Simulation summary

Al3 Co4 Ga1 (Pmmm); r2SCAN; volume of the conventional unit cell: 91.60 Å³; number of formula units Z: 1
Al1 Zn1 (Fd-3m); r2SCAN (remark: doubtful); volume of the conventional unit cell (Z = 8): 252.8 Å³
SrSiAs2 (I-42d); HSE06; volume of the conventional unit cell (16 atoms): 406.4 Å³; volume per atom: 25.40 Å³
ordered SnZr0.5Ti0.5O3 (R3m); PBEsol; volume of the conventional unit cell (hexagonal axes, 30 atoms): 399.7 Å³; volume per atom: 13.32 Å³
Au1 Zr1 (P4/mmm); PBEsol; volume of the conventional unit cell (2 atoms): 37.91 Å³; volume per atom: 18.96 Å³
C1 Mo2 N1 Ta2 (P-3m1); r2SCAN; volume of the conventional unit cell: 78.39 Å³; number of formula units Z: 1
vacancy-ordered double perovskite Cs2SnCl6 (Fm-3m); PBE; volume of the conventional unit cell (Z = 4): 1237 Å³
Mg1 O5 Sb1 Sc1 (P-1); r2SCAN; volume of the conventional unit cell: 185.6 Å³; number of atoms in the cell: 16
Ag2TiBr6 (C2); r2SCAN+rVV10; volume of the conventional unit cell (18 atoms): 507.1 Å³; volume per atom: 28.17 Å³
Hf1 Se2 Te2 Zr1 (P-3m1); r2SCAN+rVV10; volume of the conventional unit cell: 339.4 Å³; number of formula units Z: 2
Sb2 Sr1 Zn2 (P-3m1); PBEsol; volume of the conventional unit cell (5 atoms): 131.6 Å³
S5 Ta1 (Cmcm); r2SCAN+rVV10; volume of the conventional unit cell: 505.4 Å³; number of atoms in the cell: 24
ordered CuIn0.5Ga0.5O2 (P-3m1); PBE; volume of the conventional unit cell (8 atoms): 102.9 Å³
Sr3RuSb3 (P3m1); r2SCAN; volume of the conventional unit cell: 2651 Å³; number of atoms in the cell: 77
layered perovskite Rb2NiF4; r2SCAN; volume of the conventional unit cell: 228.9 Å³; number of atoms in the cell: 14
1T-platinum ditelluride; LDA; volume of the conventional unit cell (Z = 1): 71.15 Å³; volume per atom: 23.72 Å³
Cr1 Mo1 N2 (P-3m1); PBE (remark: doubtful); volume of the conventional unit cell: 36.48 Å³; number of formula units Z: 1
Ru2 V1 Zr1 (P4/mmm); PET-OMat-S (machine-learned potential); volume of the conventional unit cell: 62.31 Å³; number of formula units Z: 1
Pb5CdS6 (P-3m1); PBEsol; volume of the conventional unit cell: 295.3 Å³; number of atoms in the cell: 12
As2 Se1 (Cmcm); r2SCAN+D4; volume of the conventional unit cell: 323.5 Å³; number of formula units Z: 4
scandium aluminate perovskite (Pnma); r2SCAN; volume of the conventional unit cell (Z = 4): 185.6 Å³
AuNO3 (R-3c); SevenNet-l3i5 (machine-learned potential); volume of the conventional unit cell (hexagonal axes): 462.0 Å³; number of atoms in the cell: 30; volume per atom: 15.40 Å³
C1 N1 Nb2 W2 (P3m1); PBEsol; volume of the conventional unit cell (Z = 1): 77.48 Å³; volume per atom: 12.91 Å³
L10 iron platinum (P4/mmm); HSE06; volume of the conventional unit cell: 28.46 Å³; number of atoms in the cell: 2